First-principles data

formula	symmetry	system	functional	largest lasting moment of a d shell in the paramagnet [μB]	largest instantaneous moment of a d shell [μB]	mass enhancement of the quasiparticles
TaW5Mo4	P4/mmm	+3% biaxial strain in the (001) plane, other dimensions held	PBEsol+DMFT	0.000	1.730	1.038